Calculated properties

crystal & symmetry & functional & result \\
\hline
PtCuAl$_4$ & P4/mmm, tetragonal & r²SCAN & elastic shear modulus 52.8 GPa; Young's modulus of elasticity 138 GPa; Poisson's ratio σ 0.31; ρ 6.15 g/cm3; bulk modulus B 121 GPa; A$_U$ 0.11 \\
AgAlTeS & Cc, monoclinic & HSEsol & average volume per atom 24.9 Å3/atom \\